Simulation summary

- CuAu-I ordered In₀.₅Ga₀.₅As in No. 115, H interstitial defect: DD-RSH-CAM transition level ε(+/0) measured from the VBM 0.80 eV, transition level ε(+/0) measured down from the CBM 0.00 eV